Formula, Symmetry, Theory, Remark, Result
Al₂Zn₃Te₆, #146, r²SCAN + spin-orbit coupling, -, Seebeck coefficient α at 900 K without doping -217 μV K⁻¹
Ca₄SbPO, #107, HSE06 + spin-orbit coupling, -, Seebeck coefficient α at 900 K without doping -264 μV K⁻¹
Au₂CaGeSe₄, #23, HSE06 + spin-orbit coupling, -, Seebeck coefficient α at 900 K without doping -153 μV K⁻¹
orthorhombic arsenic, -, r²SCAN + spin-orbit coupling, "The undoped crystal's own electrons and holes change the coefficient by 10 μV/K or more up to 10¹⁹ per cm³ at 300 K, up to 10¹⁹ at 600 K and up to 10²⁰ at 900 K, and the second set's often at heavier doping and lower temperature too. Those values, of which some even have their sign reversed, hang on the gap, and on giving electrons and holes the same relaxation time. r2SCAN usually makes a gap too narrow. HSE06 gives these bands a gap of 0.28 eV", intrinsic Seebeck coefficient along the a axis at 300 K 80 μV K⁻¹; intrinsic Seebeck coefficient along the a axis at 600 K 73 μV K⁻¹; intrinsic Seebeck coefficient along the a axis at 900 K 48 μV K⁻¹; undoped thermopower at 300 K with ∇T along b -158 μV K⁻¹; undoped thermopower at 600 K with ∇T along b -152 μV K⁻¹; undoped thermopower at 900 K with ∇T along b -154 μV K⁻¹
MgTa2S4, Imm2, r²SCAN + spin-orbit coupling, "The undoped crystal's own electrons and holes change the coefficient by 10 μV/K or more up to 10¹⁸ per cm³ at 300 K, up to 10¹⁹ at 600 K and up to 10²⁰ at 900 K, and the second set's often at heavier doping and lower temperature too. Those values, of which some even have their sign reversed, hang on the gap, and on giving electrons and holes the same relaxation time. r2SCAN usually makes a gap too narrow. HSE06 gives these bands a gap of 0.48 eV", Seebeck coefficient α at 300 K without doping -97 μV K⁻¹; Seebeck coefficient α at 600 K without doping -77 μV K⁻¹; Seebeck coefficient α at 900 K without doping -55 μV K⁻¹
Ag₆Te₂Se, #12, HSE06 + spin-orbit coupling, -, intrinsic Seebeck coefficient along the least conductive principal axis at 300 K 104 μV K⁻¹; intrinsic Seebeck coefficient along the least conductive principal axis at 600 K -7 μV K⁻¹; intrinsic Seebeck coefficient along the least conductive principal axis at 900 K -24 μV K⁻¹
ErTlSe₂, #166, r²SCAN + spin-orbit coupling, -, Seebeck coefficient α at 900 K without doping 360 μV K⁻¹
BeCu₂GeTe₄, #82, r²SCAN + spin-orbit coupling, "The undoped crystal's own electrons and holes change the coefficient by 10 μV/K or more up to 10¹⁹ per cm³ at 300 K, up to 10²⁰ at 600 K and up to 10²⁰ at 900 K, and the second set's often at heavier doping and lower temperature too. Those values, of which some even have their sign reversed, hang on the gap, and on giving electrons and holes the same relaxation time. r2SCAN usually makes a gap too narrow. HSE06 gives these bands a gap of 0.52 eV", Seebeck coefficient α at 300 K without doping -38 μV K⁻¹; Seebeck coefficient α at 600 K without doping -28 μV K⁻¹; Seebeck coefficient α at 900 K without doping -11 μV K⁻¹
ordered Cd₀.₅Zn₀.₅O, #115, r²SCAN + spin-orbit coupling, "The undoped crystal's own electrons and holes change the coefficient by 10 μV/K or more up to 10¹⁹ per cm³ at 600 K and up to 10²⁰ at 900 K, and the second set's often at heavier doping and lower temperature too. Those values, of which some even have their sign reversed, hang on the gap, and on giving electrons and holes the same relaxation time. r2SCAN usually makes a gap too narrow. HSE06 gives these bands a gap of 1.44 eV", "intrinsic Seebeck coefficient along the a axis at 300 K -498 μV K⁻¹; intrinsic Seebeck coefficient along the a axis at 600 K -241 μV K⁻¹; intrinsic Seebeck coefficient along the a axis at 900 K -161 μV K⁻¹; thermopower S (undoped, c direction, 300 K) -494 μV K⁻¹; thermopower S (undoped, c direction, 600 K) -230 μV K⁻¹; thermopower S (undoped, c direction, 900 K) -152 μV K⁻¹"
Bi₂Ba₅O₂, #123, r²SCAN + spin-orbit coupling, "The undoped crystal's own electrons and holes change the coefficient by 10 μV/K or more up to 10¹⁸ per cm³ at 300 K, up to 10¹⁹ at 600 K and up to 10¹⁹ at 900 K, and the second set's often at heavier doping and lower temperature too. Those values hang on the gap, and on giving electrons and holes the same relaxation time. r2SCAN usually makes a gap too narrow. HSE06 gives these bands a gap of 0.16 eV", Seebeck coefficient α at 600 K without doping 11 μV K⁻¹; Seebeck coefficient α at 900 K without doping 15 μV K⁻¹
Te₂Se, #186, HSE06 + spin-orbit coupling, -, Seebeck coefficient α at 300 K without doping -127 μV K⁻¹; Seebeck coefficient α at 600 K without doping -74 μV K⁻¹; Seebeck coefficient α at 900 K without doping -55 μV K⁻¹
Sn₂Li₇, #65, HSE06 + spin-orbit coupling, -, Seebeck coefficient α at 300 K without doping -8 μV K⁻¹; Seebeck coefficient α at 600 K without doping -11 μV K⁻¹; Seebeck coefficient α at 900 K without doping -12 μV K⁻¹
CsCl-type thallium iodide, #221, r²SCAN + spin-orbit coupling, "The undoped crystal's own electrons and holes change the coefficient by 10 μV/K or more up to 10¹⁸ per cm³ at 900 K, and the second set's often at heavier doping and lower temperature too. Those values hang on the gap, and on giving electrons and holes the same relaxation time. r2SCAN usually makes a gap too narrow. HSE06 gives these bands a gap of 1.26 eV", Seebeck coefficient α at 600 K without doping -306 μV K⁻¹; Seebeck coefficient α at 900 K without doping -193 μV K⁻¹
Ge3Te2Se, Pmmn, HSE06 + spin-orbit coupling, -, intrinsic Seebeck coefficient along the a axis at 300 K 411 μV K⁻¹; intrinsic Seebeck coefficient along the a axis at 600 K 276 μV K⁻¹; intrinsic Seebeck coefficient along the a axis at 900 K 187 μV K⁻¹
YSeS, #71, HSE06 + spin-orbit coupling, -, "intrinsic Seebeck coefficient along the a axis at 600 K 1096 μV K⁻¹; intrinsic Seebeck coefficient along the a axis at 900 K 822 μV K⁻¹; undoped thermopower at 600 K with ∇T along b -1066 μV K⁻¹; undoped thermopower at 900 K with ∇T along b -761 μV K⁻¹; thermopower S (undoped, c direction, 600 K) 510 μV K⁻¹; thermopower S (undoped, c direction, 900 K) 646 μV K⁻¹"
Cu2CdSnTe3S, Cm, HSE06 + spin-orbit coupling, -, intrinsic Seebeck coefficient along the least conductive principal axis at 300 K -683 μV K⁻¹; intrinsic Seebeck coefficient along the least conductive principal axis at 600 K -366 μV K⁻¹; intrinsic Seebeck coefficient along the least conductive principal axis at 900 K -242 μV K⁻¹
β-MgAgSb, P4/nmm, HSE06 + spin-orbit coupling, -, Seebeck coefficient α at 300 K without doping 7 μV K⁻¹; Seebeck coefficient α at 600 K without doping 12 μV K⁻¹; Seebeck coefficient α at 900 K without doping 15 μV K⁻¹
TiZr₂Se₆, #12, HSE06 + spin-orbit coupling, -, Seebeck coefficient α at 300 K without doping 260 μV K⁻¹; Seebeck coefficient α at 600 K without doping 122 μV K⁻¹; Seebeck coefficient α at 900 K without doping 86 μV K⁻¹
bismuth selenide, #11, HSE06 + spin-orbit coupling, -, Seebeck coefficient α at 600 K without doping -306 μV K⁻¹; Seebeck coefficient α at 900 K without doping -192 μV K⁻¹
Bi₂OS₂, #129, HSE06 + spin-orbit coupling, -, intrinsic Seebeck coefficient along the a axis at 300 K -146 μV K⁻¹; intrinsic Seebeck coefficient along the a axis at 600 K -74 μV K⁻¹; intrinsic Seebeck coefficient along the a axis at 900 K -56 μV K⁻¹
HgC₁₂N₆H₈Br₂, #2, r²SCAN + spin-orbit coupling, "The undoped crystal's own electrons and holes change the coefficient by 10 μV/K or more up to 10¹⁸ per cm³ at 900 K, and the second set's often at heavier doping and lower temperature too. Those values hang on the gap, and on giving electrons and holes the same relaxation time. r2SCAN usually makes a gap too narrow. HSE06 gives these bands a gap of 2.51 eV", "thermopower S (undoped, best-conducting direction, 900 K) 702 μV K⁻¹; Seebeck coefficient S of the undoped material at 900 K along the axis of second-highest conductivity -539 μV K⁻¹; intrinsic Seebeck coefficient along the least conductive principal axis at 900 K -185 μV K⁻¹"
ordered Hg₀.₅Zn₀.₅Te, #8, HSE06 + spin-orbit coupling, -, Seebeck coefficient α at 600 K without doping -441 μV K⁻¹; Seebeck coefficient α at 900 K without doping -291 μV K⁻¹
beta-zirconium monosilicide, -, r²SCAN + spin-orbit coupling, "The undoped crystal's own electrons and holes change the coefficient by 10 μV/K or more up to 10²¹ per cm³ at 300 K, up to 10²¹ at 600 K and up to 10²¹ at 900 K, and the second set's often at heavier doping and lower temperature too. Those values, of which some even have their sign reversed, hang on the overlap, and on giving electrons and holes the same relaxation time. HSE06 gives these bands no gap", intrinsic Seebeck coefficient along the a axis at 300 K -7 μV K⁻¹; intrinsic Seebeck coefficient along the a axis at 600 K -15 μV K⁻¹; intrinsic Seebeck coefficient along the a axis at 900 K -23 μV K⁻¹; undoped thermopower at 300 K with ∇T along b -19 μV K⁻¹; undoped thermopower at 600 K with ∇T along b -36 μV K⁻¹; undoped thermopower at 900 K with ∇T along b -48 μV K⁻¹
ordered Mg₀.₂Cd₀.₈Se, #82, r²SCAN + spin-orbit coupling, -, "intrinsic Seebeck coefficient along the a axis at 900 K -574 μV K⁻¹; thermopower S (undoped, c direction, 900 K) -569 μV K⁻¹"